Compound; Symmetry; Theory; Remark; Result
VCuAuAgTe4; P222, orthorhombic; DFT (PBEsol); -; "unit-cell volume 223.6 Å³; number of formula units Z 1; volume per atom 27.95 Å³"
ZnNa2O2; R-3m, rhombohedral; r2SCAN meta-GGA; doubtful: two programs disagree under PBEsol; "unit-cell volume (hexagonal axes) 222.6 Å³; number of formula units Z 3"
Zr6AlP2; P-62m; r2SCAN meta-GGA; -; unit-cell volume (Z = 1) 176.1 Å³
TlGaSSe; P-6m2; PET-OMAD-S+D3(BJ) (machine-learned potential); -; unit-cell volume (Z = 2) 194.9 Å³
lithium zinc phosphate; Pna2_1, orthorhombic; r2SCAN meta-GGA; -; unit-cell volume (28 atoms) 330.1 Å³
strontia; P6_3/mmc, hexagonal; r2SCAN meta-GGA; -; "unit-cell volume 81.24 Å³; number of atoms in the cell 4"
TlFeCl4; I41/a; r2SCAN+U+rVV10; -; unit-cell volume (24 atoms) 684.0 Å³
In2Ga2AsSb3; Pm, monoclinic; r2SCAN meta-GGA; -; "unit-cell volume 242.9 Å³; number of formula units Z 1"
USr2P2O10; C2/m, monoclinic; DFT (PBEsol); -; "unit-cell volume (30 atoms) 418.1 Å³; volume per atom 13.94 Å³"
SnHgCu2Se3S; Cm, monoclinic; r2SCAN meta-GGA; -; "unit-cell volume 380.8 Å³; number of atoms in the cell 16"
ZnGeSb2; Pna2_1, orthorhombic; r2SCAN+rVV10; -; "unit-cell volume 449.0 Å³; number of formula units Z 4; volume per atom 28.06 Å³"
ReMoS4; P-6m2, hexagonal; rev-vdW-DF2; -; unit-cell volume (6 atoms) 107.8 Å³
PbRb2Te2; Ibam, orthorhombic; HSE06 hybrid DFT; -; "unit-cell volume (20 atoms) 955.9 Å³; volume per atom 47.79 Å³"
Ge7Si; P3m1, trigonal; PET-OMAD-S (machine-learned potential); -; "unit-cell volume 178.9 Å³; number of formula units Z 1"
YBaF5; P2_1/m, monoclinic; r2SCAN meta-GGA; -; "unit-cell volume 455.6 Å³; number of formula units Z 4"
AlGaPSb; Pmm2, orthorhombic; r2SCAN+D3(BJ); -; unit-cell volume (4 atoms) 96.75 Å³
ZnPd5V; P4/mmm, tetragonal; r2SCAN meta-GGA; -; unit-cell volume (7 atoms) 105.9 Å³
In2Ag2SeSTe2; C2, monoclinic; r2SCAN meta-GGA; -; "unit-cell volume 478.7 Å³; number of formula units Z 2"
Cs2CuU3O12; R-3m; r2SCAN meta-GGA; -; "unit-cell volume (hexagonal axes) 941.8 Å³; number of atoms in the cell 54; volume per atom 17.44 Å³"
Ga5Fe2Ba; Immm, orthorhombic; SevenNet-0 (machine-learned potential); -; "unit-cell volume 310.8 Å³; number of formula units Z 2; volume per atom 19.42 Å³"
Co4FeGe3; P4/mmm, tetragonal; MACE-MPA-0 (machine-learned potential); -; "unit-cell volume 94.73 Å³; number of atoms in the cell 8; volume per atom 11.84 Å³"
SnSi3O8; P2/m, monoclinic; SevenNet-0 (machine-learned potential); -; "unit-cell volume 109.4 Å³; number of formula units Z 1"
Rh4VTa3; I4/mmm, tetragonal; DFT (PBEsol); -; "unit-cell volume 237.9 Å³; number of formula units Z 2"
Bi3ScSe4Te2; Cm, monoclinic; rVV10; -; "unit-cell volume 617.4 Å³; number of formula units Z 2"